Computed values

Task: estimate the r2SCAN meta-GGA result for ordered Hf0.5Zr1.5C in R-3m.
Answer: unit cell volume (hexagonal axes) 619.2 Å³ and number of atoms in the cell 36

Q: What does HSE06 hybrid DFT give for LaFe2Ge in R-3m?
A: The volume of the conventional unit cell (hexagonal axes, 12 atoms) is 248.7 Å³.

Task: estimate the HSE06 hybrid DFT result for ZrIrNi in P21/m.
Answer: unit cell volume (6 atoms) 94.42 Å³ and volume per atom 15.74 Å³

Task: estimate the HSE06 hybrid DFT result for intermetallic Rb4Al3InGa2 in Imm2.
Answer: unit cell volume 648.6 Å³ and number of formula units Z 2

Q: What does MACE-MPA-0 (machine-learned potential) give for strontium yttrium copper oxide (Sr2YCu3O6) in P4/mmm?
A: The conventional cell volume is 171.1 Å³ and the number of formula units Z is 1.

Task: estimate the r2SCAN+rVV10 result for RbAsS2 in C2/c.
Answer: unit-cell volume (16 atoms) 487.0 Å³

Q: What does PET-OMat-S (machine-learned potential) give for cobalt nickel silicide (CoNiSi) in Pnma?
A: The unit cell volume (12 atoms) is 129.6 Å³ and the volume per atom is 10.80 Å³.

Q: What does PET-MAD-S 1.6+D3(BJ) (machine-learned potential) give for ReSSe in P-1?
A: The volume of the conventional unit cell is 235.4 Å³ and the number of formula units Z is 4.